Simulation summary

Ta₃VSe₁₀ (Pm, no. 6) by DFT (LDA) -> volume of the unit cell 366.6 Å³, number of atoms in the cell 14, volume per atom 26.19 Å³
ilmenite-type zinc metagermanate by PBE+rVV10L -> volume of the unit cell (hexagonal axes) 309.4 Å³, number of formula units Z 6
Rb₂HgSe (Fm-3m, no. 225) by WC -> volume of the unit cell 541.0 Å³, number of atoms in the cell 16
Ca₂AlGe (Amm2, no. 38) by DFT-r2SCAN -> volume of the unit cell 210.6 Å³, number of atoms in the cell 8
PtGe (platinum monogermanide) (F-43m, no. 216) by DFT-PBE -> volume of the unit cell (8 atoms) 178.3 Å³, volume per atom 22.29 Å³
Mg₇Se₆Te (R3m, no. 160) by MACE-MPA-0 (machine-learned potential) -> volume of the unit cell (hexagonal axes, 42 atoms) 1178 Å³
Mg₃Cu₈Ge (R3m, no. 160) by DFT-r2SCAN -> volume of the unit cell (hexagonal axes) 495.7 Å³, number of formula units Z 3
GaAsH₂ (P2₁3, no. 198) by DFT-r2SCAN -> volume of the unit cell 264.5 Å³, number of atoms in the cell 16
BaCaPd2O6 (Amm2) by DFT-HSE06 -> volume of the unit cell (20 atoms) 245.0 Å³
CoNi2Si6 (I4/mmm) by DFT-PBEsol -> volume of the unit cell 229.4 Å³, number of atoms in the cell 18
Y₃AgCuAuTe₆ (Cm, no. 8) by DFT-HSE06 -> volume of the unit cell (48 atoms) 1464 Å³
LuAgCdSe₃ (P3m1, no. 156) by DFT-PBEsol -> volume of the unit cell (Z = 1) 135.6 Å³, volume per atom 22.60 Å³
CaS2O6 (R3) by rVV10 -> volume of the unit cell (hexagonal axes) 459.0 Å³, number of atoms in the cell 27
K₂Mo₂O₇ (potassium dimolybdate) (P-1, no. 2) by B3LYP -> volume of the unit cell (Z = 2) 375.1 Å³
Na₂BeB₂O₅ (C2/c, no. 15) by DFT-PBEsol -> volume of the unit cell 417.6 Å³, number of atoms in the cell 40
Ti₄GaS₈ (F-43m, no. 216) by BLYP -> volume of the unit cell (Z = 4) 1081 Å³, volume per atom 20.79 Å³
RuPd₃Ge₄ (Pm, no. 6) by vdW-DF-cx -> volume of the unit cell (8 atoms) 126.4 Å³, volume per atom 15.81 Å³
rock-salt tin(II) sulfide (Fm-3m, no. 225) by RPBE -> volume of the unit cell (8 atoms) 206.3 Å³
HfZr₂Au₂NiAl₃ (Amm2, no. 38) by DFT-PBEsol -> volume of the unit cell (18 atoms) 310.2 Å³
TiN (titanium mononitride) by DFT-r2SCAN -> volume of the unit cell 76.22 Å³, number of atoms in the cell 8
ordered Sn₀.₅Ge₀.₅O₂ (I-4, no. 82) by DFT-HSE06 -> volume of the unit cell 235.2 Å³, number of atoms in the cell 12
LaPtCu₂ (R3m, no. 160) by r2SCAN+rVV10 -> volume of the unit cell (hexagonal axes) 230.0 Å³, number of atoms in the cell 12
Ti2CoGe (Pmc21) by PET-OMat-S (machine-learned potential) -> volume of the unit cell (Z = 2) 119.7 Å³, volume per atom 14.97 Å³
TlCaSbCl6 (P312) by DFT (LDA) (remark: doubtful: it relaxed to a cell whose proportions differ from the given one's by over 8%) -> volume of the unit cell 262.6 Å³, number of atoms in the cell 9, volume per atom 29.18 Å³
Sn₄S₅ (I4/m, no. 87) by HSEsol -> volume of the unit cell (Z = 2) 425.1 Å³
WOSCl₂ (Imm2, no. 44) by r2SCAN+rVV10 -> volume of the unit cell (Z = 2) 235.0 Å³
half-Heusler HfCoSb by optB86b-vdW -> volume of the unit cell 218.8 Å³, number of formula units Z 4
Cu6InGe (P-6m2) by r2SCAN+rVV10 -> volume of the unit cell 103.7 Å³, number of formula units Z 1
MgCu₂HfTe₄ (I-4, no. 82) by DFT-PBE -> volume of the unit cell 487.5 Å³, number of atoms in the cell 16
MnTe (manganese(II) telluride) (Fm-3m, no. 225) by DFT-r2SCAN (remark: not the ground state) -> volume of the unit cell (8 atoms) 202.1 Å³
CsSc2OTeSe (P4mm) by DFT-r2SCAN -> volume of the unit cell (Z = 1) 156.4 Å³
Cs₂BaI₄ (Cc, no. 9) by r2SCAN+rVV10 -> volume of the unit cell 1311 Å³, number of formula units Z 4